Simulation summary

r²SCAN+U+rVV10 gives inverse trirutile Cr2WO6 a density of 6.86 g/cm³ and an energy above competing phases of -28 meV/atom. Experiment gives it a density of 6680 kg/m³.
r2SCAN predicts that monoclinic KCr3As3 [P21/m] (spin polarization neglected) has a density of 4.70 g/cm³, a cohesive energy of 3.01 eV/atom and a states at Fermi level of 0.288 per eV per atom.
r²SCAN+rVV10 predicts that monoclinic CdVBr6 [C2] has a density of 4.60 g/cm³, an energy above competing phases of 34 meV/atom and a cohesive energy of 2.83 eV/atom.
r2SCAN predicts that orthorhombic BaCrMn3As3 [Cmme] has a density of 5.64 g/cm³, an energy above competing phases of 31 meV/atom and a cohesive energy of 3.69 eV/atom.
r²SCAN+D4 predicts that rhombohedral SbF3 [R-3] has a density of 4.38 g/cm³ and an energy above competing phases of 36 meV/atom. Measurements on SbF3 (Ama2) find a density of 4.42 g/cm³ (single crystal, X-ray density, X-ray diffraction).
r2SCAN gives orthorhombic GdOs4GeSi [Cmmm] a density of 15.12 g/cm³, an energy above competing phases of 56 meV/atom, a cohesive energy of 6.80 eV/atom and a states at Fermi level of 0.55 per eV per atom.
r2SCAN gives Hf2TaWN2 [P4mm] a density of 14.43 g/cm³, a mean distance to the nearest neighbour of 2.251 Å, a lattice constant a of 3.007 Å, a lattice constant c of 9.537 Å and a mean distance from the Hf site to its first shell of neighbours of 2.439 Å.
r2SCAN gives KCuTe [P4/nmm] a density of 4.69 g/cm³ and a cohesive energy of 2.96 eV/atom.
PBEsol predicts that beta-MgPd3 has a density of 9.575 g/cm³, a mean distance to the nearest neighbour of 2.762 Å, a lattice constant a of 3.906 Å and a mean distance from the Mg site to its 12 nearest neighbours of 2.762 Å.
PBE gives cubic ZrH3 [Fm-3m] a density of 5.52 g/cm³, a cohesive energy of 3.50 eV/atom and a states at Fermi level of 0.41 per eV per atom.
r²SCAN+rVV10 predicts that tetragonal Li2BaAg2 [P4/nmm] has a density of 4.46 g/cm³ and a cohesive energy of 2.42 eV/atom.
r2SCAN gives trigonal Ba6La2NiC [P-3m1] (spin polarization neglected) a density of 4.41 g/cm³, a cohesive energy of 3.21 eV/atom and a states at Fermi level of 1.232 per eV per atom.
r²SCAN+rVV10 predicts that monoclinic KOs2O5(OH) [Cc] has a density of 6.41 g/cm³, an energy above competing phases of 41 meV/atom and a cohesive energy of 5.03 eV/atom.
r2SCAN gives La3FeGe5 [C2/m] a density of 6.60 g/cm³, an energy above competing phases of 114 meV/atom, a cohesive energy of 4.63 eV/atom and a states at Fermi level of 0.40 per eV per atom.
r2SCAN predicts that LuTiO3Br [C2/m] has a density of 6.36 g/cm³.
r²SCAN+rVV10 predicts that orthorhombic Ba2YAlSe5 [Cmc21] has a density of 4.98 g/cm³ and a cohesive energy of 4.92 eV/atom.